[r2SCAN+U] MnCrAsO₆ (P4₂nm): rms vibrational amplitude of manganese in the c direction at 298 K = 0.045 Å, rms displacement of Mn perpendicular to c at 298 K = 0.050 Å, rms vibrational amplitude of chromium in the c direction at 298 K = 0.046 Å, rms displacement of Cr perpendicular to c at 298 K = 0.052 Å, rms vibrational amplitude of arsenic in the c direction at 298 K = 0.044 Å, rms displacement of As perpendicular to c at 298 K = 0.050 Å
[DFT (r2SCAN)] BaGe₆ (Cmcm): enthalpy of formation = -0.2 eV/atom
[DFT (r2SCAN)] Cu3MnSe2S2 (C2): ω_p = 3.72 eV, v_F,rms = 4.60 ×10⁵ m/s, figure of merit ρ_0λ = 17.6 ×10⁻¹⁶ Ω m², plasma frequency along the direction where it is lowest = 3.68 eV, largest principal value of ω_p = 3.75 eV, resistivity × MFP along the best axis = 17.1 ×10⁻¹⁶ Ω m²
[r2SCAN+rVV10] As₄Te₄ (P2₁/c), (120) facet: surface energy σ = 0.2 J/m2
[r2SCAN+rVV10] AgVO₃ (R3c), (101̄4) facet (remark: may be polar): surface energy σ = 1.4 J/m2
[hybrid DFT (HSE06)] GaAlSe2 (I4/mcm): calculated band gap = 0.6 eV
[r2SCAN with HSE06 band edges] Cu₃VSe₄ (P4̄3m), point defect Vac_V (remark: further charges may be stable): Franck–Condon shift for electron capture at charge 0 = 0.03 eV, PL band width W(300 K) for electron capture by the 0 state = 0.10 eV
[DFT (PBEsol)] NbNi₂, slab model of the (001) surface, ≈11-Å-thick layer with the outermost Nb substituted by V, indices in the ordered crystal's lattice basis: work function = 4.9 eV
[DFT (r2SCAN)] beta-NaAlO₂: frequency-pressure slope of the highest phonon mode = 5.4 cm-1/GPa, −∂ln ν/∂ln V for the topmost phonon mode = 0.53, γ_min for phonon modes with ω ≥ 50 cm-1 = 0.1, B_0 = 87 GPa
[DFT (PBEsol)] Pt₅TiGe₃ (Amm2), at the lattice parameters of Pt₅NiGe₃: N(E) within ~0.2 eV of E_F = 0.544 states/eV per atom
[DFT (r2SCAN)] Ti₂FeGa (P4/mmm): magnetization M = 0.0 μB/atom
[PBEsol+DMFT] MnAl (Pm-3m), +1% biaxial strain in the (110) plane: largest paramagnetic-state d-shell local moment at long times = 2.521 Bohr magnetons, highest instantaneous on-site magnetic moment of the d electrons = 2.937 Bohr magnetons
[r2SCAN shifted to the HSE06 gap] MgTi₂O₅ (Cmcm): photon energy at which the direct absorption coefficient reaches 1 μm⁻¹ = 4.59 eV, calculated blueshift of the absorption onset from the bandgap = 0.07 eV, photon energy at which the direct absorption coefficient reaches 10 μm⁻¹ = 5.88 eV, α at 589 nm (direct transitions only) = 0.00 per μm, η_max of an ideal 0.5 μm thick solar cell (direct transitions only) = 0.0 %
[DFT (r2SCAN)] TlRu(HF₂)F₄ (P1): minimum H–F interatomic distance = 1.12 Å, minimum Ru–F interatomic distance = 1.85 Å, minimum Tl–F interatomic distance = 2.69 Å
[DFT (r2SCAN)] Ca₂Pt (P6̄2m): interband ε_2 at 0.5 eV = 41, interband ε_2 at 0.75 eV = 37, interband ε_2 at 1 eV = 39, interband ε_2 at 1.25 eV = 33, interband ε_2 at 1.5 eV = 24, interband ε_2 at 2 eV = 12
[r2SCAN+U] Na₄Mn₃Sb₂O₁₀ (P1̄): lowest zone-centre optical mode frequency = 38 1/cm